DFT results

At the AM05 level, half-Heusler ZrCoAs shows an E_f of -0.90 eV per atom.

According to r²SCAN+rVV10, monoclinic CdV2O5Cl2 in P2_1/m has an E_f of -2.15 eV per atom.

Experimentally, unstrained GaP (cubic, F-43m) has a static permittivity of 11.11. At the DFT-PBE level, rhombohedral gallium monophosphide in R-3m (-1.6% biaxial strain in the (10-10) plane) (remark: doubtful) shows a low-frequency dielectric constant of 13.7.

At the DFT (LDA) level, monoclinic Sn2ZrGeS4Se4 in C2 shows a calculated minimum direct energy gap of 1.246 eV.

At the DFT (LDA) level, L21-TiNi2Al shows a mean atomic volume of 12.0 Å³/atom.

According to PBE+D3, an atomically thin sheet of ε-gallium monoselenide (2 layers) has an electron band mass of 0.14 m₀.

According to PBEsol+DMFT at 600 K with a fixed double counting, RbV3Sb5 in P6/mmm (double counting: fixed, kelvin: 600) has a magnetic-ion share of the DMFT DOS at the gap edge where that share is smaller (0 if gapless or if a wide band sets the gap) of 0.0 %.

Experimentally, unstrained HfN (rock-salt, Fm-3m) has a resistivity of 33 μΩ cm (bulk, approximate). According to DFT-PBEsol, rock-salt HfN in Fm-3m (+2% biaxial strain in the (001) plane) has an electrical resistivity at 300 K of 13.2 μΩ·cm.